Simulation summary

Calculations on the XPS Se 3d signal of monoclinic ZrSe$_3$ (P2$_1$/m) (reference: 2H-NbSe2, in space group 194) with r²SCAN yield an E$_B$ measured from E$_{VBM}$ of 53.69 eV, a core-electron binding energy shift (ΔCEBE) of 0.59 eV, a core-level binding energy shift due to initial-state effects of 0.10 eV and a core-level shift due to final-state effects of 0.49 eV.

Calculations on tetragonal YPdRhGe$_2$ (I-4m2) with GGA-PBEsol yield an electrical resistivity at 300 K of 40.3 μΩ cm.